Within r2SCAN, a (01-15) slab of lithium tantalate (LiTaO3) [R-3c, no. 167] is found to have a surface energy of 1.26 J m-2.